First-principles data

According to anisotropic Eliashberg theory in PBEsol, tetragonal Nb<sub>2</sub>N<sub>3</sub> in P-4m2 has a superconducting critical temperature T<sub>c</sub> (anisotropic Migdal–Eliashberg) of 4.9 K.

At the PBE level, orthorhombic BaAu<sub>2</sub>P<sub>4</sub> in Fddd shows an E<sub>f</sub> of -0.52 eV per atom.

According to r2SCAN, monoclinic Cu<sub>2</sub>O(SeO<sub>3</sub>) in C2/m has a calculated density of 4.39 g/cm³, a formation energy ΔE<sub>cp</sub> relative to the most competing phases of 65 meV atom⁻¹ and an energy of cohesion of 3.82 eV per atom.

According to PBEsol, MgGeN2 in R-3m (+3% biaxial strain in the (0001) plane, other dimensions held) has a mean distance to the closest neighbouring atom of 2.121 Å, a shortest Ge nearest-neighbour distance of 2.081 Å and a maximum distance from Ge to its first-shell neighbors of 2.081 Å.

According to r²SCAN+U, Fe4Cu3NdO12 in Im-3, #204 has a calculated density of 6.14 g/cm³ and a formation energy ΔE<sub>cp</sub> relative to the most competing phases of 0 meV atom⁻¹.

At the r2SCAN level, rhombohedral Li<sub>2</sub>MnReO<sub>6</sub> in R-3 shows a max. atomic moment of 3.66 μ_B, a saturation magnetisation μ_0M_s of 0.00 T and an energy of the lowest non-ferromagnetic order relative to the ferromagnetic state of -57.5 meV per magnetic atom.

According to HSE06, monoclinic NaSbO<sub>2</sub> in C2/c has a clamped-ion dielectric permittivity ε(∞) of 3.62, a frequency of the lowest-lying optic mode at the zone centre of 87 cm⁻¹ and a highest zone-centre vibrational frequency including the LO shift of 674 cm⁻¹.

At the r2SCAN level, hexagonal HgTaS<sub>2</sub> in P-6m2 shows an atomic volume of 22.6 Å^3/atom.

According to r2SCAN, MnBeSr2N4 in Cmc21, #36 has an E<sub>f</sub> of -0.89 eV per atom.

According to evGW0, orthorhombic IrSeBr in Pnma has a calculated band gap of 0.83 eV.

At the HSE06 level, rhombohedral TlLaO<sub>2</sub> in R-3m shows a calculated smallest valence-to-conduction band separation at the same k-point of 2.54 eV.

At the r2SCAN level, cubic K<sub>2</sub>CoTlH<sub>6</sub> in Fm-3m shows a frequency of the highest optical mode at q = 0 neglecting LO–TO splitting of 1721 cm⁻¹, a frequency of the most intense IR-active mode of 1301 cm⁻¹, a relative contribution of the strongest band to the total infrared intensity of 93 %, a band strength A of the most intense infrared absorption of 41008 km/mol per formula unit and a ΣI_IR/V (all modes) of 338.26 km/mol per Å³.